{"formula": "CdC2H3PO3·H2O", "sg": "Pmn21", "case": "conduction-band electrons", "xc": "HSE06 + spin-orbit coupling", "S at carrier concentration 1e+18 cm⁻³ and T = 600 K [μV/K]": -642, "S at carrier concentration 1e+19 cm⁻³ and T = 600 K [μV/K]": -445, "S at carrier concentration 1e+20 cm⁻³ and T = 600 K [μV/K]": -260, "S at carrier concentration 1e+21 cm⁻³ and T = 600 K [μV/K]": -122}
{"formula": "BiCuSe2", "sg": "Pnma", "case": "electrons", "xc": "r2SCAN + spin-orbit coupling", "remark": "The undoped crystal's own electrons and holes change the coefficient by 10 μV/K or more up to 10¹⁹ per cm³ at 600 K and up to 10²⁰ at 900 K, and the second set's often at heavier doping and lower temperature too. Those values hang on the gap, and on giving electrons and holes the same relaxation time. r2SCAN usually makes a gap too narrow", "S at carrier concentration 1e+18 cm⁻³ and T = 600 K [μV/K]": -240, "S at carrier concentration 1e+19 cm⁻³ and T = 600 K [μV/K]": -378, "S at carrier concentration 1e+20 cm⁻³ and T = 600 K [μV/K]": -298, "S at carrier concentration 1e+21 cm⁻³ and T = 600 K [μV/K]": -128}
{"formula": "Sr2BiAlS5", "sg": "Cmc21", "case": "holes", "xc": "HSE06 + spin-orbit coupling", "S at carrier concentration 1e+18 cm⁻³ and T = 600 K [μV/K]": 679, "S at carrier concentration 1e+19 cm⁻³ and T = 600 K [μV/K]": 481, "S at carrier concentration 1e+20 cm⁻³ and T = 600 K [μV/K]": 286, "S at carrier concentration 1e+21 cm⁻³ and T = 600 K [μV/K]": 108}
{"formula": "Ba2BiSbZn", "sg": "Cmc21", "case": "conduction-band electrons", "xc": "HSE06 + spin-orbit coupling", "S at carrier concentration 1e+18 cm⁻³ and T = 600 K [μV/K]": -216, "S at carrier concentration 1e+19 cm⁻³ and T = 600 K [μV/K]": -179, "S at carrier concentration 1e+20 cm⁻³ and T = 600 K [μV/K]": -110}